Simulation summary

r2SCAN+U gives PbCrO(BO3) (Pnma) a C44 of 91.5 GPa, a C55 of 82.0 GPa and a C66 of 64.4 GPa.
r2SCAN meta-GGA gives W₁₀Si₃B₃ (Fmm2, #42) a C44 of 162 GPa, a C55 of 114 GPa and a C66 of 184 GPa.